DFT results

Q: What does DFT-r2SCAN give for ordered Mg₀.₅Zn₀.₅S [Pmn2₁]?
A: The bulk modulus B is 68 GPa.

Task: estimate the DFT-r2SCAN result for Sc3RhGa2 [P4/mmm].
Answer: bulk modulus B 101 GPa

Task: estimate the PET-OMat-S (machine-learned potential) result for Sn₂AgNi₂ [P3m1].
Answer: bulk modulus B 107 GPa

Task: estimate the DFT-r2SCAN result for cubic ZrO₂.
Answer: bulk modulus B 257 GPa
Experimentally, ZrO2 (cubic, Fm-3m) has a bulk modulus of 239 GPa (film, nanostructure, nanocrystalline, 5-10 nm grains, stabilizer-free, derived from indentation, nanoindentation).

Task: estimate the GAM result for HfCoNiSi2 [I-4m2].
Answer: bulk modulus B 213 GPa

Q: What does DFT-r2SCAN give for Al₂Co₃W [P4/mmm]?
A: The bulk modulus B is 179 GPa.

Q: What does r2SCAN+rVV10 give for TaScGe [P4/nmm]?
A: The bulk modulus B is 130 GPa.

Q: What does r2SCAN+rVV10 give for InGa3S4 [P21/m]?
A: The bulk modulus B is 32 GPa.

Q: What does SevenNet-l3i5 (machine-learned potential) give for YAgO [P4/nmm]?
A: The bulk modulus B is 83 GPa.

Task: estimate the r2SCAN+rVV10 result for Ag3VSe4 [P-43m].
Answer: bulk modulus B 24 GPa

Q: What does DFT-r2SCAN give for Ga₂Ti₆C [P3̄m1]?
A: The bulk modulus B is 132 GPa.

Task: estimate the DFT-r2SCAN result for Zn₄CrHf [F4̄3m].
Answer: bulk modulus B 114 GPa

Task: estimate the DFT-r2SCAN result for Pu2C3-type Yb₂C₃.
Answer: bulk modulus B 96 GPa

Q: What does MACE-MPA-0 (machine-learned potential) give for Ru₅Mo₂Ti₃ [P4/mmm]?
A: The bulk modulus B is 253 GPa.

Q: What does r2SCAN+rVV10 give for C₁₅H₁₂N₆OPbS₂ [P1̄]?
A: The bulk modulus B is 15 GPa.

Q: What does DFT-r2SCAN give for Zn₅La [P6/mmm]?
A: The bulk modulus B is 81 GPa.

Q: What does DFT-r2SCAN give for MoBeB [P63/mmc]?
A: The bulk modulus B is 263 GPa.

Task: estimate the DFT-r2SCAN result for Ir₃WY₂ [P6₃/mmc].
Answer: bulk modulus B 203 GPa

Q: What does DFT-r2SCAN give for GeTe2O6 [C2/c]?
A: The bulk modulus B is 13 GPa.

Q: What does DFT-PBEsol give for Cs3Rb2LiSb2 [R-3m]?
A: The bulk modulus B is 12 GPa.

Task: estimate the DFT-r2SCAN result for NbZrC₂ [P4/mmm].
Answer: bulk modulus B 270 GPa

Task: estimate the PET-OMat-S (machine-learned potential) result for Ga₂Ni₂MgLa [P3̄m1].
Answer: bulk modulus B 80 GPa

Q: What does r2SCAN+rVV10 give for MnRb₂P₂S₆ [P2₁/c]?
A: The bulk modulus B is 22 GPa.

Q: What does r2SCAN+rVV10 give for Ta₂MnS₆ [P1̄]?
A: The bulk modulus B is 34 GPa.